Simulation summary

Crystal & Symmetry & Theory & Remark & Result \\
\hline
LiGeTe$_{2}$ & R-3m, rhombohedral & r2SCAN+rVV10 & - & net magnetic moment 0.00 μB per formula unit \\
CaRuO$_{3}$ & R-3c, rhombohedral & DFT-HSE06 & doubtful & net moment per formula unit 2.0 μB \\
CrCl$_{2}$ & Cmc2$_{1}$, orthorhombic & r2SCAN+D3(BJ) & not the ground state & total magnetic moment 4.00 μB/formula unit \\
Fe$_{13}$Ga$_{3}$ & Amm2, orthorhombic & WC & - & magnetic moment per formula unit 29.58 μB \\
WVO4 & P-421m & DFT-PBE & other calculations of this phase find no net moment & net moment per formula unit 0.74 μB \\
SrNi$_{4}$Sn$_{2}$ & I4/mcm, tetragonal & DFT-PBEsol & - & total magnetic moment per formula unit 0.00 μB \\
LaMgNiN$_{3}$ & P2$_{1}$/m, monoclinic & DFT-r2SCAN & - & net magnetic moment 0.00 μB per formula unit \\
FeIr3 & Pm-3m & DFT-PBE & not the ground state & total magnetic moment per formula unit 3.17 μB \\
Na$_{3}$NbO$_{4}$ & I-42m, tetragonal & DFT-r2SCAN & - & magnetic moment 0.00 μB per formula unit \\
CaPd$_{6}$Ag & P4/mmm, tetragonal & DFT-r2SCAN & - & net magnetic moment 0.00 μB per formula unit \\
CeNiBiH$_{2}$ & P6$_{3}$/mmc, hexagonal & DFT-r2SCAN & - & magnetic moment per formula unit 0.00 μB \\
BaGa$_{2}$Te$_{4}$ & I422, tetragonal & r2SCAN+rVV10 & - & total spin moment per formula unit 0.00 μB \\
La3Co2B2N3 & I4/mmm & DFT-r2SCAN & - & total magnetic moment per formula unit 0.00 μB \\
CaFeTeO$_{6}$ & P312, trigonal & r2SCAN+U & - & total magnetic moment 4.00 μB per formula unit \\
Zr2PtSi2 & Immm & DFT-r2SCAN & - & magnetic moment 0.00 μB/formula unit \\
RhHfO₅B & No. 7 & DFT-r2SCAN & - & magnetic moment 0.00 μB/formula unit \\